When MnC18N5H16O4 [No. 2] (+1.5% uniaxial strain along [001]) is calculated with PBEsol+DMFT, the maximum dynamically screened moment of a d shell in the paramagnetic state is 3.848 μB and the max. instantaneous d moment is 3.942 μB.